Calculations on As$_{3}$La$_{8}$PSe$_{4}$ (space group R$\bar{3}$m, No. 166) with r2SCAN+rVV10 yield a band center ε_4p − E$_{F}$ of occupied As states of -2.58 eV, a P 3p PDOS per atom integrated over occupied states of 3.8, a band center ε_3p − E$_{F}$ of occupied P states of -2.65 eV, a Se 4p PDOS per atom integrated over occupied states of 4.5 and a band center ε_4p − E$_{F}$ of occupied Se states of -4.20 eV.
Calculations on BiIn$_{2}$Sb (space group P$\bar{4}$m2, No. 115) with r2SCAN+rVV10 yield a band center ε_6p − E$_{F}$ of occupied Bi states of -2.42 eV, a Sb 5s PDOS per atom integrated over occupied states of 1.5, a band center ε_5s − E$_{F}$ of occupied Sb states of -9.48 eV, a Sb 5p PDOS per atom integrated over occupied states of 3.5 and a band center ε_5p − E$_{F}$ of occupied Sb states of -2.71 eV.
Calculations on As$_{2}$EuLaPd$_{2}$ (space group P$\bar{3}$m1, No. 164) with r2SCAN yield a band center ε_4f − E$_{F}$ of occupied Eu states of -0.33 eV, a Pd 4d PDOS per atom integrated over occupied states of 9.3, a band center ε_4d − E$_{F}$ of occupied Pd states of -3.05 eV, an As 4s PDOS per atom integrated over occupied states of 1.5, a band center ε_4s − E$_{F}$ of occupied As states of -10.96 eV and an As 4p PDOS per atom integrated over occupied states of 3.8.
With r2SCAN+rVV10, we obtain for Ba$_{2}$Bi$_{5}$Ga (space group I4mm, No. 107) a band center ε_6s − E$_{F}$ of occupied Bi states of -10.82 eV, a Bi 6p PDOS per atom integrated over occupied states of 3.5 and a band center ε_6p − E$_{F}$ of occupied Bi states of -2.44 eV.